According to r²SCAN+rVV10, Zr3Te7 (Pmmn, #59) has a total magnetic moment per formula unit of 0.00 μB. At the r2SCAN meta-GGA level, Sr3ZrSe5 (C2/m, #12) shows a net moment of 0.00 μB/formula unit. According to r²SCAN+rVV10, MgZn2BeTe4 (Pmn2_1, #31) has a total magnetic moment of 0.00 μB/formula unit. At the HSE06 hybrid DFT level, VHfTaO6 (P4_2nm, #102) (remark: other calculations of this phase find no net moment) shows a net magnetic moment of 2.00 μB/formula unit. At the DFT (PBEsol) level, MnCoAl (P4/nmm, #129) (remark: another spin order may be lower) shows a net magnetic moment per formula unit of 1.55 μB. At the DFT (PBE) level, Mn3F8 (P-1, #2) shows a net moment of 5.00 μB per formula unit. According to r2SCAN meta-GGA, Mn3FeSi4 (R3) has a net moment of 7.23 μB per formula unit. At the HSE06 hybrid DFT level, Ba2SrF6 (Immm, #71) shows a total magnetic moment of 0.00 μB/formula unit. According to DFT (PBEsol), CrNbN2 (P-6m2) (remark: doubtful; other calculations of this phase find no net moment) has a total spin moment per formula unit of 0.65 μB. At the r2SCAN meta-GGA level, KHTeO3 (P21) shows a magnetic moment per formula unit of 0.00 μB. According to r2SCAN meta-GGA, Pb2PtI6 (P2_1/c, #14) has a total magnetic moment of 0.00 μB per formula unit. At the r2SCAN meta-GGA level, Cs2BaSiO4 (C2/m, #12) shows a total magnetic moment of 0.00 μB per formula unit. According to r2SCAN meta-GGA, CoBe4 (I4/m, #87) has a magnetic moment per formula unit of 0.00 μB. According to SCAN+rVV10, MgMnTe2 (P-4m2, #115) (remark: not the ground state) has a total spin moment per formula unit of 5.0 μB. According to r²SCAN+SOC, Co6BSnPb (F-43m, #216) (remark: another spin order may be lower) has a magnetic moment of 9.06 μB/formula unit. At the r²SCAN+U level, NiWMoO7 (R3, #146) (remark: the magnetic order is undecided) shows a magnetic moment per formula unit of 2.0 μB. According to r²SCAN+U, Bi2Mg6O9 (Aem2, #39) has a magnetic moment of 0.00 μB/formula unit. At the r²SCAN+rVV10 level, LiSbP2Se6 (P2_1/c, #14) shows a total magnetic moment of 0.00 μB per formula unit. According to r²SCAN+rVV10, Cs3Sb2I9 (P-3m1, #164) has a net moment per formula unit of 0.00 μB. According to DFT (PBEsol), MnP (Pnma, #62) (remark: other calculations of this phase find no net moment) has a magnetic moment per formula unit of 1.24 μB. At the r²SCAN+U+rVV10 level, Fe3Br5F2 (P2/m, #10) shows a total spin moment of 3.0 μB/formula unit. At the DFT (PBEsol) level, Hf3Co8Cu (R3m, #160) shows a total spin moment per formula unit of 5.01 μB. At the r²SCAN+rVV10 level, AgTaCl7 (P21/m) (remark: the magnetic order is undecided) shows a net magnetic moment per formula unit of 1.00 μB. At the r²SCAN+U level, CuZnNiF6 (P4_2nm, #102) shows a net moment of 1.00 μB/formula unit. According to r2SCAN meta-GGA, CaMgAsF (P4/nmm, #129) has a magnetic moment of 0.00 μB/formula unit. At the HSE06 hybrid DFT level, K2MoOCl5 (I4mm, #107) (remark: other calculations of this phase find no net moment) shows a total magnetic moment of 1.00 μB per formula unit. At the r2SCAN meta-GGA level, La4CrGa12 (Im-3m, #229) shows a net magnetic moment per formula unit of 0.00 μB. According to r2SCAN meta-GGA, Cr8Co (I4/mmm, #139) (remark: other calculations of this phase find no net moment) has a total magnetic moment of 3.22 μB/formula unit. According to HSE06 hybrid DFT, Na2LiTiCl6 (P-3m1, #164) (remark: another spin order may be lower) has a total spin moment of 1.0 μB/formula unit. According to HSEsol, C14 NbFe2 has a total magnetic moment per formula unit of 4.94 μB. According to WC, Mo3Co4Sn2 (P-3m1) (remark: another spin order may be lower) has a magnetic moment per formula unit of 5.95 μB. According to HSE06 hybrid DFT, γ-NaFeO2 has a total spin moment of 0.00 μB per formula unit.